Computed values

Task: estimate the r2SCAN meta-GGA result for Pd5Au4 in C2/m.
Answer: electronic density of states at the Fermi level N(EF) 0.85 per eV per atom

Q: What does r2SCAN+rVV10 give for P6/mmm YSi2(11-20) on top of P-3m1 BaMg2As2(0001)?
A: The smallest cross-interface atomic separation is 2.76 Å and the interfacial dipole energy is 0.41 eV.

Q: What does r2SCAN meta-GGA give for Na3Cr3SnSe8 in R-3m?
A: The Curie–Weiss temperature is 101 K.

Task: estimate the r2SCAN+D3(BJ)-ATM result for Ca-site Bi in alpha-PbO2-type calcium chloride (substitution level 1/8).
Answer: total spin moment per cell 1 μ_B and largest local magnetic moment (spin contribution) 0.431 μ_B

Q: What does r2SCAN meta-GGA give for Sc4IrAu2 in R-3m?
A: The CIE 1976 lightness is 73, the a* is 5, the color parameter b* is 13 and the CIELAB chroma C* is 14.

Task: estimate the r2SCAN+rVV10 result for LaB in Cmcm.
Answer: magnitude of CQ(B) 1.41 MHz and frequency of the uppermost B NQR line 0.703 MHz

Q: What does r2SCAN meta-GGA give for LaZnPO in P4/nmm?
A: The formation energy is -2.1 eV atom⁻¹.

Task: estimate the r2SCAN+SOC result for Li4RuIrO6 in C2.
Answer: magnetocrystalline anisotropy constant 0.40 MJ/m³ and magnetic anisotropy energy (MAE) 0.27 meV per magnetic atom

Q: What does r2SCAN meta-GGA give for the YCuAgIn(110) surface in F-43m (outermost layer YCuAgIn, subsurface YCuAgIn)?
A: The average surface stress (fxx + fyy)/2 (positive in tension) is 1.7 N/m.

Task: estimate the HSE06 hybrid DFT result for LaHSe in P63/mmc.
Answer: computed Eg (direct) 2.92 eV and computed E_gap with SO coupling 2.91 eV

Task: estimate the r2SCAN+SOC result for jarosite-type NaV3(SO4)2(OH)6.
Answer: V orbital magnetic moment (spin quantization axis along c) -0.015 μ_B and vanadium orbital moment m_orb for S ∥ a -0.035 μ_B

Task: estimate the r2SCAN+U result for Li4CrOsO6 in C2.
Answer: separation of the two highest valence bands in the VBM spin channel 0.07 eV